Calculated properties

Crystal, Space group, Functional, Result
orthorhombic TiBaO3, Amm2, PBEsol, cell volume V (10 atoms) 128.5 Å³
AgAl6, R-3, PET-MAD-S 1.6 (machine-learned potential), "unit cell volume (hexagonal axes, Z = 3) 336.9 Å³"
tetragonal OsLaSi3, I4mm, r2SCAN, unit cell volume (10 atoms) 183.6 Å³
monoclinic ZnHg2CdS4, Cm, LDA, unit cell volume 367.9 Å³; number of formula units Z 2
Sr4CaS5, I4/mmm, PET-OMat-S (machine-learned potential), conventional cell volume (20 atoms) 540.5 Å³
orthorhombic InOCl, Pmmn, rev-vdW-DF2, unit cell volume (6 atoms) 119.0 Å³; volume per atom 19.83 Å³
hexagonal TlAgS, P-6m2, LDA, cell volume V (Z = 1) 66.35 Å³
Cs2NaScBi2, Ibam, r2SCAN+rVV10, unit-cell volume (24 atoms) 970.3 Å³; volume per atom 40.43 Å³
monoclinic AuHgLaCaO4, P2/m, r2SCAN, unit cell volume 146.2 Å³; number of atoms in the cell 8
cubic ordered Si0.5Ge0.5C2N4, P-43m, HSE06, cell volume V (14 atoms) 306.1 Å³
hexagonal GaZr4SiC2, P-6m2, PET-OMat-S (machine-learned potential), conventional cell volume (8 atoms) 133.4 Å³
SrSc2HfO6, P-3m1, PBEsol, volume of the conventional unit cell (10 atoms) 133.7 Å³; volume per atom 13.37 Å³
rhombohedral Al4CdP4Te, R3m, r2SCAN, "cell volume (hexagonal axes, 30 atoms) 683.5 Å³"
orthorhombic ordered K0.5Na2.5As, Immm, BEEF-vdW, cell volume 510.7 Å³; number of atoms in the cell 16; volume per atom 31.92 Å³
trigonal Hf3SrBa2O9, P-3m1, PBEsol, cell volume V (Z = 1) 213.0 Å³
rhombohedral RuLa2Ba, R3m, PBEsol, "unit cell volume (hexagonal axes, 12 atoms) 435.4 Å³"